Simulation summary

We ran PBEsol on a neutral Li interstitial in La2NiGeO6 (C2/m) (30-atom cell) (remark: not the ground state) and found that its net spin magnetic moment per cell is 5 μB and its maximum site-projected spin moment is 1.372 μB.
We ran PBEsol on the V$_\text{Cu}^{0}$ defect in KCuTe (P6$_3$/mmc, No. 194) (periodic cell with 24 atoms) (remark: doubtful) and found that its net spin magnetic moment per cell is 0.131 μB and its maximum site-projected spin moment is 0.014 μB.
When Li substituting for Mg (site 3 of 3) in Mg3ZnO4 (C2/m) (1 in 12) is calculated with r²SCAN+D3(BJ)-ATM, the net spin magnetic moment per cell is 1 μB and the maximum site-projected spin moment is 0.208 μB.
We ran HISS on the F$_\text{i}^{0}$ defect in ordered CsBr$_{0.6}$I$_{0.4}$ (C2/m, No. 12) (periodic cell with 30 atoms) and found that its net spin magnetic moment per cell is 1 μB and its maximum site-projected spin moment is 0.259 μB.
When the Hg$_\text{In}$ defect in Ag$_2$BiInS$_4$ (Pmn2$_1$, No. 31) (on 1 of 4 sublattice sites) is calculated with BEEF-vdW (remark: doubtful: the moment doesn't fit the electron count, so bands are partly filled on this k-mesh), the net spin magnetic moment per cell is 0.834 μB and the maximum site-projected spin moment is 0.063 μB.
We ran DD-RSH-CAM on the V$_\text{P}^{0}$ defect (site 1 of 2) in Sr$_8$AuP$_5$ (I$\bar{4}$, No. 82) (periodic cell with 28 atoms) and found that its net spin magnetic moment per cell is 1 μB and its maximum site-projected spin moment is 0.032 μB.
We ran r2SCAN on the Ni$_\text{Li}$ defect in LiCaSb (Pnma, No. 62) (on 1 of 8 sublattice sites) (remark: doubtful) and found that its net spin magnetic moment per cell is 1 μB.
We ran r²SCAN+rVV10 on the Au$_\text{Cu}$ defect (site 1 of 2) in Sc$_4$CoCu$_3$ (P4/mmm, No. 123) (on 1 of 12 sublattice sites) (remark: doubtful) and found that its net spin magnetic moment per cell is 2.545 μB.